Simulation summary

crystal; symmetry; method; result
ZnSe; C222; PBEsol; "cell volume V 241.3 Å³; number of formula units Z 6"
In2 S1 Se1; P2₁/m; MACE-MPA-0+D3(BJ) (machine-learned potential); "cell volume V 198.9 Å³; number of formula units Z 2"
half-Heusler MnCoSb; -; r²SCAN; cell volume V (12 atoms) 199.7 Å³
alpha-MnTe; -; r2SCAN+rVV10; "cell volume V 96.12 Å³; number of atoms in the cell 4"